{"formula": "Ba2MgIn3Sn4", "sg": "P-4m2, no. 115", "xc": "r2SCAN", "ε2^inter(3 eV)": 16, "ε2^inter(5 eV)": 4.7}
{"formula": "LaRhZn11", "sg": "C2/m, no. 12", "xc": "r2SCAN", "ε2^inter(0.5 eV)": 128, "ε2^inter(0.75 eV)": 73, "ε2^inter(1 eV)": 48, "ε2^inter(1.25 eV)": 39, "ε2^inter(1.5 eV)": 29, "ε2^inter(2 eV)": 23}
{"formula": "Y2RuZn2", "sg": "Immm, no. 71", "xc": "r2SCAN", "ε2^inter(3 eV)": 16, "ε2^inter(5 eV)": 6.3}
{"formula": "Na3PtSb2", "sg": "Immm, no. 71", "xc": "r²SCAN+rVV10", "ε2^inter(0.5 eV)": 3.7, "ε2^inter(0.75 eV)": 2.8, "ε2^inter(1 eV)": 1.7, "ε2^inter(1.25 eV)": 2.7, "ε2^inter(1.5 eV)": 9.4, "ε2^inter(2 eV)": 9.5}
{"formula": "Pt2Ag7Au2", "sg": "C2/m, no. 12", "xc": "r2SCAN", "ε2^inter(0.5 eV)": 68, "ε2^inter(0.75 eV)": 54, "ε2^inter(1 eV)": 34, "ε2^inter(1.25 eV)": 26, "ε2^inter(1.5 eV)": 20, "ε2^inter(2 eV)": 15}
{"formula": "LaAu2AlSi", "sg": "P4/nmm, no. 129", "xc": "r2SCAN", "ε2^inter(3 eV)": 12, "ε2^inter(5 eV)": 8.5}
{"formula": "ScCo3B", "sg": "Pm-3m, no. 221", "xc": "r2SCAN", "ε2^inter(3 eV)": 15, "ε2^inter(5 eV)": 8.0}
{"formula": "La8Al", "sg": "I4/mmm, no. 139", "xc": "r2SCAN", "ε2^inter(0.5 eV)": 142, "ε2^inter(0.75 eV)": 76, "ε2^inter(1 eV)": 52, "ε2^inter(1.25 eV)": 43, "ε2^inter(1.5 eV)": 35, "ε2^inter(2 eV)": 24}